DFT results

When Sr₃CuPtO₆ [C2/c, no. 15] is calculated with GGA-PBEsol, the unit cell volume is 597.7 Å³ and the number of atoms in the cell is 44.
We ran r²SCAN on FeNi5 [C2/m] and found that its unit cell volume is 128.4 Å³ and its number of atoms in the cell is 12.
When MgGeO₃ (magnesium metagermanate) [P4mm, no. 99] is calculated with r2SCAN+rVV10, the unit cell volume (Z = 1) is 56.05 Å³ and the volume per atom is 11.21 Å³.
When NbPd₂ [Immm, no. 71] is calculated with PET-OMat-S (machine-learned potential), the unit cell volume (6 atoms) is 95.93 Å³.
When Ta₂PdTe₄ [P-3m1, no. 164] is calculated with r2SCAN+rVV10, the unit cell volume (Z = 1) is 170.4 Å³.
When BaMgHg₂Al₂ [P-3m1, no. 164] is calculated with HSE06, the unit cell volume (Z = 1) is 150.6 Å³ and the volume per atom is 25.10 Å³.
We ran r²SCAN on SnZr3CGe3 [P3m1] and found that its unit cell volume is 167.2 Å³ and its number of formula units Z is 1.
We ran LDA on InAlN2 [Pmn21] and found that its unit cell volume is 99.95 Å³ and its number of formula units Z is 2.
We ran GGA-PBEsol on LaPtAl₃ [I4mm, no. 107] and found that its unit cell volume is 201.1 Å³ and its number of atoms in the cell is 10.
When Mg4SSe2Te [Cm] is calculated with LDA, the unit cell volume (16 atoms) is 424.5 Å³.
When InTi4S8 [R-3m] is calculated with r²SCAN, the unit cell volume (hexagonal axes) is 834.2 Å³ and the number of atoms in the cell is 39.
When Co₂V₂O₇ (cobalt pyrovanadate) [C2/m, no. 12] is calculated with GGA-PBE, the unit cell volume is 266.6 Å³ and the number of atoms in the cell is 22.
We ran PET-OMat-S (machine-learned potential) on Hf₂CN [P4/mmm, no. 123] and found that its unit cell volume (Z = 1) is 48.39 Å³.
We ran GGA-PBE on NbP (niobium phosphide) [I4₁md, no. 109] and found that its unit cell volume (Z = 4) is 128.1 Å³.
When Zn₄OTe₃ [P-43m, no. 215] is calculated with GGA-PBEsol, the unit cell volume (8 atoms) is 183.7 Å³.
When WC-type ZrSe [P-6m2] is calculated with PET-OMat-S (machine-learned potential), the unit cell volume (2 atoms) is 40.45 Å³.
When Mg(BF₄)F [C2/c, no. 15] is calculated with r²SCAN, the unit cell volume is 325.4 Å³ and the number of atoms in the cell is 28.
We ran EAM (force field) on TiTa [P-3m1, no. 164] and found that its unit cell volume is 71.08 Å³, its number of formula units Z is 2 and its volume per atom is 17.77 Å³.
When ZrMoTe4 [Pmmn] is calculated with r2SCAN+rVV10, the unit cell volume (12 atoms) is 334.5 Å³ and the volume per atom is 27.87 Å³.
We ran MACE-MPA-0 (machine-learned potential) on ZrNbSb [Pnma] and found that its unit cell volume is 250.2 Å³ and its number of atoms in the cell is 12.
We ran r²SCAN on Pb₂Ti₂O₅ [P4/mmm, no. 123] and found that its unit cell volume (9 atoms) is 125.1 Å³.
When MoFeB [Pnma, no. 62] is calculated with r²SCAN, the unit cell volume (12 atoms) is 126.0 Å³.
We ran GGA-PBEsol on BaCa₂GaO₄F [I4/mcm, no. 140] and found that its unit cell volume (Z = 4) is 483.6 Å³.
When Tl₂Cu₂HfS₄ [C2/m, no. 12] is calculated with r²SCAN, the unit cell volume is 379.8 Å³, the number of atoms in the cell is 18 and the volume per atom is 21.10 Å³.